r²SCAN with HSE06 band edges predicts that Cr replacing Ag in Ag10Si3S11 (#2) (Wyckoff site 2i, x = 0.01, y = 0.27, z = 0.31) has a ZPL energy for hole capture by the 0 charge state of 1.25 eV, a lattice reorganization energy λ (h⁺ capture, initial q = 0) of 0.26 eV, a mean phonon energy of the q → q + 1 hole-capture transition with q = 0 of 33 meV, a lower-bound Huang-Rhys factor for capture of a hole by the defect with charge 0 of 7.8, a crossing-point barrier for nonradiative multiphonon hole capture by the center in charge state 0 of 0.94 eV and a peak emission energy Eem for hole capture at charge 0 (if radiative) of 0.99 eV.